First-principles data

1. orthorhombic Nb$_2$Ru$_3$Al [Cmmm]: DFT (r2SCAN) average interband ε₂ between 800 and 2500 nm 29
2. Ba2LaIr [R3m]: DFT (r2SCAN) average interband ε₂ between 800 and 2500 nm 22